## Fr2NiCl4 in I4/mmm
r²SCAN+U+rVV10 results
average Bader volume per Fr atom: 40.8 Å³
average Bader volume per Ni atom: 10.7 Å³
average Bader volume per Cl atom: 28.9 Å³

## Ti3MnC2 in P63/mmc, hexagonal
r2SCAN meta-GGA results
crystallographic density D_x: 4.88 g cm⁻³
energy of cohesion: 6.11 eV/atom
D(E_F): 0.55 per eV per atom